Simulation summary

The (001) surface plane of Cs₂KRh(CN)₆ (space group #14) (top layer N, then half a plane of Cs and C, from the bulk band edges) was studied in r²SCAN, where its surface electron affinity χ equals 1.03 eV. PdAuIn4 (space group P4/mmm) was studied in mBEEF, where its calculated VBM–CBM gap equals 0.00 eV. Electrons in Ga2TeSe2 (space group I41md) was studied in HSE06 + SOC, where its largest ratio of power factor to scattering time at 300 K with a thermopower of at least 100 μV/K in magnitude equals 12 ×10¹⁰ W/(m K² s). Within r²SCAN, RhCu₂Al₃ intermetallic (space group #164) is found to have a bulk modulus K of 161 GPa. Within r2SCAN+D4, MoTeSe (space group #164) is found to have an energy barrier for interlayer sliding of 1.84 meV/Å² and an interlayer slip barrier (harder-to-shear interface if there are two) of 3.67 meV/Å². SrCuSF (space group #129) was studied in r²SCAN, where its electronic contribution to the dielectric constant equals 4.90, its ionic permittivity equals 7.64, its refractive index n equals 2.21, its optical birefringence equals 0.339, its below-gap reflectance equals 0.142 and its electronic part of the polarisability (α_el) equals 9.05 Å³ per formula unit. the yttrium silver chloride YAgCl₄ (space group #10) was studied in r2SCAN+rVV10, where its ΔE_hull equals 49 meV per atom, its cohesion energy equals 4.11 eV per atom and its density equals 3.55 g/cc. Within HSE, the potassium copper iron fluoride K₂Cu₃FeF₁₂ (space group #2) is found to have a calculated smallest valence-to-conduction band separation at the same k-point of 1.23 eV. The Mössbauer hyperfine parameters of 193Ir in yttrium iridium germanide Y₅Ir₂Ge (space group #140) was studied in r²SCAN, where its Ir IS vs. Ir metal equals 2.38 mm/s. Within r²SCAN, the lanthanum cobalt boride La₅Co₂B₆ (space group #166) is found to have a shear modulus of elasticity of 57.2 GPa, a Young's modulus of 136 GPa, a Poisson's ratio ν of 0.19, a density of 6.58 g/cc, a K of 68.4 GPa and a universal anisotropy index A^U of 1.2. O_P in strontium phosphide Sr₅P₈ (space group #12) (Wyckoff position 4i (0.29, 0, 0.74)) was studied in r2SCAN+rVV10 with HSE06 band edges, where its luminescence band width at 300 K for capture of an electron by the defect with charge 0 equals 0.38 eV. Within r2SCAN+rVV10, Ag(001) in contact with VSi-terminated V₃Si(001) is found to have a W_sep of 2.59 J m-2, a work of adhesion W_ad (at most 2γ_metal) of 2.59 J m-2, a contact angle of 1 deg and an interface spacing of 2.20 Å. Within r2SCAN + SOC, Ag₂HgSiTeS₃ (space group #8) (remark: The undoped crystal's own electrons and holes change the coefficient by 10 μV/K or more up to 10¹⁸ per cm³ at 600 K and up to 10¹⁹ at 900 K, and the second set's often at heavier doping and lower temperature too. Those values, of which some even have their sign reversed, hang on the gap, and on giving electrons and holes the same relaxation time. r2SCAN usually makes a gap too narrow. HSE06 gives these bands a gap of 1.09 eV) is found to have a 300 K thermoelectric power (TEP) without doping of -521 μV K⁻¹, a 600 K thermoelectric power (TEP) without doping of -262 μV K⁻¹ and a 900 K thermoelectric power (TEP) without doping of -190 μV K⁻¹. AgLa2 (space group P4/mmm) was studied in r2SCAN+D3(BJ), where its electronic density of states near the Fermi level (within about 0.2 eV) equals 1.271 states/eV per atom. K_Ba in barium tantalum oxide BaTa₂O₆ (space group #162) was studied in r2SCAN with HSE06 band edges, where its no-phonon line energy for electron trapping by the defect in charge state 0 equals 4.89 eV, its E_rel (e⁻ capture at q = 0) equals 1.71 eV, its average phonon energy for electron capture in charge state 0 equals 54 meV, its lower bound on the Huang–Rhys factor S for electron capture in charge state 0 equals 31.8, its classical NMP barrier (e⁻ capture, initial charge state 0) equals 1.49 eV and its free-to-bound emission peak (radiative electron capture, initial q = 0) equals 3.18 eV. BiOAt (space group #129) was studied in r2SCAN+rVV10, where its energy offset between the first and second valence bands equals 0.00 eV.